Compound; Space group; Case; Method; Remark; Result
double perovskite Sr2DyNbO6; -; Li atom occupying a Sr lattice site; r2SCAN with HSE06 band edges; -; "zero phonon line (electron capture at charge 0) 3.84 eV; relaxation energy (electron capture at charge 0) 1.35 eV; mean phonon energy (electron capture at charge 0) 54 meV; lower bound on the Huang Rhys factor (electron capture at charge 0) 24.9; classical barrier to nonradiative capture (electron capture at charge 0) 1.15 eV; emission peak if radiative (electron capture at charge 0) 2.49 eV"
CdSnSbP; Cc; Cd vacancy; r2SCAN+rVV10 with HSE06 band edges; further charges may be stable; "zero phonon line (hole capture at charge -1) 0.33 eV; relaxation energy (hole capture at charge -1) 0.16 eV"
orthorhombic Sb2Se3; #62; Sb-on-Se antisite, on the 4c site with fractional coordinates (0.37, 0.25, 0.55); r2SCAN+rVV10 with HSE06 band edges; -; "zero phonon line (electron capture at charge 0) 0.83 eV; relaxation energy (electron capture at charge 0) 0.33 eV; mean phonon energy (electron capture at charge 0) 14 meV; lower bound on the Huang Rhys factor (electron capture at charge 0) 23.8; classical barrier to nonradiative capture (electron capture at charge 0) 0.19 eV; emission peak if radiative (electron capture at charge 0) 0.50 eV"
Ag6W3O8(TeO3)4; C2/c; Te vacancy, site 8f at 0.23 0.37 0.65; r2SCAN with HSE06 band edges; -; "zero phonon line (electron capture at charge -3) 2.47 eV; relaxation energy (electron capture at charge -3) 0.97 eV; mean phonon energy (electron capture at charge -3) 47 meV; classical barrier to nonradiative capture (electron capture at charge -3) 0.59 eV; emission peak if radiative (electron capture at charge -3) 1.51 eV; emission width at 300 K (electron capture at charge -3) 0.59 eV"
2H-BaNiO3; -; vacancy on the O sublattice; r2SCAN with HSE06 band edges; -; "zero phonon line (hole capture at charge 0) 1.79 eV; relaxation energy (hole capture at charge 0) 0.61 eV; mean phonon energy (hole capture at charge 0) 51 meV; lower bound on the Huang Rhys factor (hole capture at charge 0) 11.8; classical barrier to nonradiative capture (hole capture at charge 0) 0.58 eV; emission peak if radiative (hole capture at charge 0) 1.18 eV"
Cd4Te2SeS; #121; vacancy on the S sublattice; r2SCAN+rVV10 with HSE06 band edges; further charges may be stable; "zero phonon line (electron capture at charge +1) 1.01 eV; mean phonon energy (electron capture at charge +1) 11 meV; classical barrier to nonradiative capture (electron capture at charge +1) 0.04 eV"
ZnAl2Te4; I-4; Zn vacancy; r2SCAN+rVV10 with HSE06 band edges; further charges may be stable; "zero phonon line (electron capture at charge -1) 1.47 eV; relaxation energy (electron capture at charge -1) 0.23 eV; mean phonon energy (electron capture at charge -1) 26 meV; lower bound on the Huang Rhys factor (electron capture at charge -1) 8.7; classical barrier to nonradiative capture (electron capture at charge -1) 1.66 eV; emission peak if radiative (electron capture at charge -1) 1.24 eV"
2-MnP4; -; As atom occupying a P lattice site, Wyckoff site 2i, x = 0.3, y = 0.65, z = 0.42; r2SCAN with HSE06 band edges; -; "zero phonon line (hole capture at charge -1) 1.27 eV; relaxation energy (hole capture at charge -1) 0.39 eV; mean phonon energy (hole capture at charge -1) 39 meV; lower bound on the Huang Rhys factor (hole capture at charge -1) 10.2; classical barrier to nonradiative capture (hole capture at charge -1) 0.49 eV; emission peak if radiative (hole capture at charge -1) 0.88 eV"
HgZn3Te4; #31; Te-on-Zn antisite, Wyckoff site 2a, x = 0, y = 0.83, z = 0.5; r2SCAN+rVV10 with HSE06 band edges; -; "zero phonon line (hole capture at charge -2) 1.02 eV; relaxation energy (hole capture at charge -2) 0.26 eV; mean phonon energy (hole capture at charge -2) 10 meV; classical barrier to nonradiative capture (hole capture at charge -2) 0.56 eV; emission peak if radiative (hole capture at charge -2) 0.76 eV; emission width at 300 K (hole capture at charge -2) 0.27 eV"
CaAu2O4; #88; N atom occupying an O lattice site; r2SCAN with HSE06 band edges; -; "zero phonon line (hole capture at charge -1) 2.56 eV; relaxation energy (hole capture at charge -1) 0.35 eV; mean phonon energy (hole capture at charge -1) 51 meV; lower bound on the Huang Rhys factor (hole capture at charge -1) 6.9; classical barrier to nonradiative capture (hole capture at charge -1) 3.51 eV; emission peak if radiative (hole capture at charge -1) 2.21 eV"
Sr3CaO4; #65; Li atom occupying a Sr lattice site, Wyckoff site 2a, x = 0, y = 0, z = 0; r2SCAN with HSE06 band edges; further charges may be stable; "zero phonon line (electron capture at charge 0) 3.98 eV; relaxation energy (electron capture at charge 0) 0.87 eV; mean phonon energy (electron capture at charge 0) 42 meV; lower bound on the Huang Rhys factor (electron capture at charge 0) 20.6; classical barrier to nonradiative capture (electron capture at charge 0) 2.76 eV; emission peak if radiative (electron capture at charge 0) 3.11 eV"
Rb2SbB3O8; #14; Dy atom occupying a Rb lattice site, at (0.21, 0.1, 0.42) on a 4e lattice site; r2SCAN with HSE06 band edges; further charges may be stable; "zero phonon line (electron capture at charge +1) 3.20 eV; relaxation energy (electron capture at charge +1) 1.60 eV; mean phonon energy (electron capture at charge +1) 70 meV; classical barrier to nonradiative capture (electron capture at charge +1) 0.40 eV; emission peak if radiative (electron capture at charge +1) 1.60 eV; emission width at 300 K (electron capture at charge +1) 0.84 eV"
wolframite-type InVO4; #13; In self-interstitial; r2SCAN with HSE06 band edges; further charges may be stable; "zero phonon line (hole capture at charge +2) 2.08 eV; relaxation energy (hole capture at charge +2) 0.45 eV; mean phonon energy (hole capture at charge +2) 73 meV; lower bound on the Huang Rhys factor (hole capture at charge +2) 6.1; classical barrier to nonradiative capture (hole capture at charge +2) 1.49 eV; emission peak if radiative (hole capture at charge +2) 1.63 eV"
K3VO3S; #11; N atom occupying a S lattice site; r2SCAN with HSE06 band edges; -; "zero phonon line (hole capture at charge -1) 2.21 eV; relaxation energy (hole capture at charge -1) 0.94 eV; mean phonon energy (hole capture at charge -1) 68 meV; lower bound on the Huang Rhys factor (hole capture at charge -1) 14.0; classical barrier to nonradiative capture (hole capture at charge -1) 0.43 eV; emission peak if radiative (hole capture at charge -1) 1.27 eV"
rhombohedral BaTiO3; -; K atom occupying a Ba lattice site; DD-RSH-CAM; -; "zero phonon line (electron capture at charge 0) 3.89 eV; relaxation energy (electron capture at charge 0) 1.29 eV; mean phonon energy (electron capture at charge 0) 55 meV; lower bound on the Huang Rhys factor (electron capture at charge 0) 23.5; classical barrier to nonradiative capture (electron capture at charge 0) 1.32 eV; emission peak if radiative (electron capture at charge 0) 2.61 eV"
MgCd3Te4; #121; Te-on-Cd antisite, 4d position, fractional coordinates 0, 0.5, 0.25; r2SCAN+rVV10 with HSE06 band edges; -; "zero phonon line (electron capture at charge +1) 1.43 eV; relaxation energy (electron capture at charge +1) 0.48 eV; mean phonon energy (electron capture at charge +1) 15 meV; lower bound on the Huang Rhys factor (electron capture at charge +1) 31.0; classical barrier to nonradiative capture (electron capture at charge +1) 0.47 eV; emission peak if radiative (electron capture at charge +1) 0.95 eV"
cubic BaF2; -; S atom occupying a F lattice site; r2SCAN with HSE06 band edges; further charges may be stable; "zero phonon line (hole capture at charge -1) 4.73 eV; relaxation energy (hole capture at charge -1) 1.16 eV; mean phonon energy (hole capture at charge -1) 31 meV; lower bound on the Huang Rhys factor (hole capture at charge -1) 37.3; classical barrier to nonradiative capture (hole capture at charge -1) 2.75 eV; emission peak if radiative (hole capture at charge -1) 3.57 eV"
MgZn4S5; #156; Li atom occupying a Mg lattice site, Wyckoff site 1a, x = 0, y = 0, z = 0; r2SCAN with HSE06 band edges; further charges may be stable; "zero phonon line (electron capture at charge 0) 2.97 eV; relaxation energy (electron capture at charge 0) 0.49 eV; mean phonon energy (electron capture at charge 0) 39 meV; lower bound on the Huang Rhys factor (electron capture at charge 0) 12.6; classical barrier to nonradiative capture (electron capture at charge 0) 3.11 eV; emission peak if radiative (electron capture at charge 0) 2.48 eV"
ferroelectric LiTaO3; #161; Ta self-interstitial; HSE06 hybrid DFT; -; "zero phonon line (hole capture at charge +4) 4.11 eV; emission width at 300 K (hole capture at charge +4) 0.69 eV"
double perovskite La2MgPtO6; -; N atom occupying an O lattice site, at (0.26, 0.71, 0.04) on a 4e lattice site; r2SCAN with HSE06 band edges; -; "zero phonon line (electron capture at charge 0) 2.15 eV; relaxation energy (electron capture at charge 0) 0.77 eV; mean phonon energy (electron capture at charge 0) 54 meV; emission peak if radiative (electron capture at charge 0) 1.38 eV"
zinc-blende BeS; F-43m; V on Be's site; r2SCAN with HSE06 band edges; -; "zero phonon line (hole capture at charge 0) 2.32 eV; relaxation energy (hole capture at charge 0) 0.41 eV; mean phonon energy (hole capture at charge 0) 55 meV; lower bound on the Huang Rhys factor (hole capture at charge 0) 7.5; classical barrier to nonradiative capture (hole capture at charge 0) 2.19 eV; emission peak if radiative (hole capture at charge 0) 1.90 eV"
Bi2Mo3O12; P21/c; interstitial O; r2SCAN with HSE06 band edges; further charges may be stable; "zero phonon line (electron capture at charge -1) 1.93 eV; relaxation energy (electron capture at charge -1) 1.38 eV; mean phonon energy (electron capture at charge -1) 39 meV; lower bound on the Huang Rhys factor (electron capture at charge -1) 35.1; classical barrier to nonradiative capture (electron capture at charge -1) 0.05 eV"
Ba2MgSi2O7; #15; Ba-on-Mg antisite; r2SCAN with HSE06 band edges; -; "zero phonon line (electron capture at charge +1) 5.16 eV; relaxation energy (electron capture at charge +1) 1.37 eV; mean phonon energy (electron capture at charge +1) 62 meV; lower bound on the Huang Rhys factor (electron capture at charge +1) 22.0; classical barrier to nonradiative capture (electron capture at charge +1) 2.62 eV; emission peak if radiative (electron capture at charge +1) 3.79 eV"
wurtzite CdSe; P63mc; As on Se's site; HSE06 hybrid DFT; -; "zero phonon line (electron capture at charge 0) 0.93 eV; relaxation energy (electron capture at charge 0) 0.34 eV; mean phonon energy (electron capture at charge 0) 19 meV; lower bound on the Huang Rhys factor (electron capture at charge 0) 17.5; classical barrier to nonradiative capture (electron capture at charge 0) 0.26 eV; emission peak if radiative (electron capture at charge 0) 0.59 eV"
fluoroperovskite CsCaF3; -; vacancy on the F sublattice; r2SCAN with HSE06 band edges; -; "zero phonon line (hole capture at charge 0) 6.79 eV; mean phonon energy (hole capture at charge 0) 34 meV; emission peak if radiative (hole capture at charge 0) 5.43 eV"
Mg3ZnO4; Pm-3m; Mg vacancy; r2SCAN with HSE06 band edges; further charges may be stable; "zero phonon line (electron capture at charge -1) 3.62 eV; relaxation energy (electron capture at charge -1) 1.26 eV; mean phonon energy (electron capture at charge -1) 64 meV; lower bound on the Huang Rhys factor (electron capture at charge -1) 19.8; classical barrier to nonradiative capture (electron capture at charge -1) 1.10 eV; emission peak if radiative (electron capture at charge -1) 2.36 eV"
BaTi4O9; #59; Al atom occupying a Ti lattice site, at (0.25, 0.54, 0.69) on a 4e lattice site; r2SCAN with HSE06 band edges; further charges may be stable; "zero phonon line (electron capture at charge 0) 3.29 eV; relaxation energy (electron capture at charge 0) 1.41 eV; mean phonon energy (electron capture at charge 0) 59 meV; lower bound on the Huang Rhys factor (electron capture at charge 0) 24.0; emission peak if radiative (electron capture at charge 0) 1.88 eV"
Ga2SbP; #122; interstitial H; r2SCAN with HSE06 band edges; -; "zero phonon line (hole capture at charge 0) 1.10 eV; relaxation energy (hole capture at charge 0) 0.32 eV; mean phonon energy (hole capture at charge 0) 116 meV; classical barrier to nonradiative capture (hole capture at charge 0) 0.48 eV; emission peak if radiative (hole capture at charge 0) 0.78 eV; emission width at 300 K (hole capture at charge 0) 0.46 eV"
beta-GeS2; -; Co atom occupying a Ge lattice site, at (0.33, 0.15, 0.72) on a 4e lattice site; r2SCAN+rVV10 with HSE06 band edges; -; "zero phonon line (electron capture at charge 0) 2.07 eV; mean phonon energy (electron capture at charge 0) 37 meV; emission peak if radiative (electron capture at charge 0) 1.54 eV"
KCuS; #62; S self-interstitial; r2SCAN+rVV10 with HSE06 band edges; further charges may be stable; "zero phonon line (electron capture at charge 0) 1.49 eV; relaxation energy (electron capture at charge 0) 0.78 eV; emission peak if radiative (electron capture at charge 0) 0.70 eV; emission width at 300 K (electron capture at charge 0) 0.49 eV"
Ga4AlSb5; R3m; Sb on Al's site; r2SCAN+rVV10 with HSE06 band edges; further charges may be stable; "zero phonon line (electron capture at charge +2) 0.75 eV; relaxation energy (electron capture at charge +2) 0.09 eV; mean phonon energy (electron capture at charge +2) 22 meV; lower bound on the Huang Rhys factor (electron capture at charge +2) 4.0; classical barrier to nonradiative capture (electron capture at charge +2) 1.23 eV; emission peak if radiative (electron capture at charge +2) 0.66 eV"
BiMg2O2(PO4); #62; Li atom occupying a Mg lattice site, on the 4c site with fractional coordinates (0.41, 0.25, 0.8); r2SCAN with HSE06 band edges; further charges may be stable; "zero phonon line (electron capture at charge 0) 3.73 eV; relaxation energy (electron capture at charge 0) 1.06 eV; mean phonon energy (electron capture at charge 0) 54 meV; lower bound on the Huang Rhys factor (electron capture at charge 0) 19.5; classical barrier to nonradiative capture (electron capture at charge 0) 1.68 eV; emission peak if radiative (electron capture at charge 0) 2.67 eV"